Simulation summary

Formula, Symmetry, Method, Remark, Result
Sc3Zr3FeTe2, Amm2, PBE, -, conventional cell volume 386.3 Å³; number of atoms in the cell 18; volume per atom 21.46 Å³
TiCo, Cmcm, PBEsol, -, conventional cell volume (16 atoms) 204.9 Å³
Sr₄MnPdO₆, C2/m, GAM, doubtful, conventional cell volume (24 atoms) 383.0 Å³; volume per atom 15.96 Å³
Ca3ZnAg2, P4/mmm, r2SCAN, -, conventional cell volume 149.2 Å³; number of formula units Z 1; volume per atom 24.86 Å³
Ca₃CuOsO₆, R3̄c, r2SCAN+U, -, "conventional cell volume (hexagonal axes, Z = 6) 813.8 Å³"
Cu₂Al₂SiGeSe₈, C2, r2SCAN, -, conventional cell volume 658.3 Å³; number of formula units Z 2
FeNi₂Pt₄, Immm, PBEsol, -, conventional cell volume (14 atoms) 186.8 Å³
BaMgPt₂O₆, Cmcm, r2SCAN, -, conventional cell volume 601.6 Å³; number of formula units Z 4
Ti₃Ru, Immm, SCAN, -, conventional cell volume 123.8 Å³; number of formula units Z 2; volume per atom 15.48 Å³
fcc copper, -, MEAM (force field), -, conventional cell volume 47.17 Å³; number of atoms in the cell 4
YGaAl₂N₄, Cm, PBEsol, -, conventional cell volume (16 atoms) 198.8 Å³
Nb2Mo2Co3, P3m1, PET-OMat-S (machine-learned potential), -, conventional cell volume (7 atoms) 98.36 Å³
CePaSe₄, P4/mmm, r2SCAN+rVV10, -, conventional cell volume 161.4 Å³; number of atoms in the cell 6
Fe₂Pd, Fd3̄m, optB86b-vdW, -, conventional cell volume (24 atoms) 300.6 Å³
MgLi₅Mn₃Ni₃, Imm2, PBEsol, -, conventional cell volume (Z = 2) 308.2 Å³
SrAuO₂, P4/mmm, LDA, -, conventional cell volume 57.05 Å³; number of atoms in the cell 4
KCoS₂, P3̄m1, r2SCAN+rVV10, -, conventional cell volume (4 atoms) 72.68 Å³; volume per atom 18.17 Å³
Ca₄La₂Ga₅Hf₂Si₄BO₂₈, C2, HSE06, -, conventional cell volume 1145 Å³; number of formula units Z 2
C₂GeSi, P3m1, PBEsol, -, conventional cell volume 95.12 Å³; number of formula units Z 2
CsScGeBr₆, P312, PBEsol, -, conventional cell volume (Z = 1) 341.7 Å³; volume per atom 37.97 Å³
BaTa₂P₂, I4/mmm, r2SCAN+SOC, -, conventional cell volume 220.8 Å³; number of atoms in the cell 10
D022 TaAl3, I4/mmm, vdW-DF-cx, -, conventional cell volume (Z = 2) 125.6 Å³
Au₆Cr₂O₈BrCl, P4mm, PET-OMat-S (machine-learned potential), doubtful: it relaxed to a cell whose proportions differ from the given one's by over 8%, conventional cell volume 359.3 Å³; number of formula units Z 1; volume per atom 19.96 Å³
Nd₃SbTe₃, P2₁3, r2SCAN+rVV10, -, conventional cell volume 856.5 Å³; number of formula units Z 4
blue gold (AuIn₂), -, AM05, -, conventional cell volume 284.8 Å³; number of atoms in the cell 12
YCoGe, Pnma, r2SCAN, -, conventional cell volume (12 atoms) 214.3 Å³
In₃AlAs₂Sb₂, Cmm2, LDA, -, conventional cell volume 466.6 Å³; number of formula units Z 2
bismuth oxyselenide, Pnma, r2SCAN+D4, -, conventional cell volume (Z = 4) 399.2 Å³
hafnium(IV) selenide, P3̄m1, PBE, -, conventional cell volume 86.91 Å³; number of atoms in the cell 3; volume per atom 28.97 Å³
SrYF₅, Immm, PET-MAD-S 1.6 (machine-learned potential), -, conventional cell volume (14 atoms) 275.8 Å³
dimolybdenum trioxide, Immm, r2SCAN+U, -, conventional cell volume 125.1 Å³; number of formula units Z 2; volume per atom 12.51 Å³
CaTl2Bi2Se2, R-3m, r2SCAN+rVV10, -, "conventional cell volume (hexagonal axes, 21 atoms) 672.2 Å³; volume per atom 32.01 Å³"